Simulation summary

| compound | space group | case | theory | remark | result |
|---|---|---|---|---|---|
| titanium (0001)/hafnium silicate (100) stack | - | - | r2SCAN+rVV10 | this method failed its lab check | work of separation W_sep 1.99 J/m²; min(W_sep, 2γ_metal) 1.99 J/m²; Young contact angle θ_Y 100 ° |
| GdSbBr6 | C2 | - | r2SCAN+rVV10 | - | m_h at 19° to the (100) plane normal 1.2 m_0; hole effective mass m_h* at 19° from [001] 2.7 m_0; hole effective mass along b 3.4 m_0 |
| U2N2Te | I4/mmm, tetragonal | +3.6% [100]/[001] shear strain | HSE06 hybrid DFT | - | highest spin moment of any atom 1.534 μ_B |
| Zn4Ga | R-3m, rhombohedral | - | r2SCAN meta-GGA | - | volume 15 Å³ per atom |
| Ru2Ni3PtAl6 | P4/mmm, tetragonal | Ag_Ru center, 1/8 substitution | DFT (PBEsol) | - | electronic density of states near the Fermi level (within about 0.4 eV) 0.395 states/eV per atom |
| Li2WO4 | P2/c, monoclinic | - | HSE06, on the structure from r2SCAN | - | high-frequency dielectric constant (HSE06) 3.54 |
| Li31MnO8SeCl15 | Pm, monoclinic | - | r2SCAN meta-GGA | - | D_calc 2.22 g/cm3; formation energy with respect to competing phases 26 meV atom⁻¹; E_coh 3.70 eV/atom |
| Cd3MnS4 | P-43m, cubic | - | HSE06 hybrid DFT | - | calculated energy band gap 2.3 eV |
| Ag2OF2 | C2/m, monoclinic | - | HSE06 hybrid DFT | - | calculated direct gap E_g^dir 1.58 eV |
| YCo2RuGa4 | R-3m, rhombohedral | - | r2SCAN meta-GGA | - | n(Ga 4s) per atom summed over filled states 1.1; occupied Ga 4s band center relative to the Fermi level -7.03 eV; n(Ga 4p) per atom summed over filled states 2.2; occupied Ga 4p band center relative to the Fermi level -3.53 eV |
| ErY2In3Te6 | C2/m, monoclinic | - | r2SCAN+rVV10 | - | DOS at the Fermi level (SOC included) 0.014 per eV per atom |
| Co3NiAl4 | Im-3m | - | HSE06 hybrid DFT | doubtful | volume 12 Å³ per atom |
| scandium trialuminide (111)/zinc fluoride (110) stack | - | - | r2SCAN+rVV10 | this method failed its lab check | work of separation W_sep 0.98 J/m²; min(W_sep, 2γ_metal) 0.98 J/m²; Young contact angle θ_Y 110 ° |
| HfTi2Rh5 | Pbam, orthorhombic | - | r2SCAN meta-GGA | - | 5d-projected local density of states at the Fermi level per eV per hafnium atom 0.21; 3d-projected local density of states at the Fermi level per eV per titanium atom 0.46; 4d-projected local density of states at the Fermi level per eV per rhodium atom 0.38 |
| La2IrNi | R3m | - | HSE06+D3(BJ) | - | minimum optical phonon frequency ω_min at the Γ point (imaginary modes negative) 61.08 cm^-1 |
| C16H20AuN4NaO4S6 | P-1, triclinic | - | r2SCAN+rVV10 | - | nearest-neighbour Au–S distance 2.32 Å; nearest-neighbour Na–O distance 2.33 Å |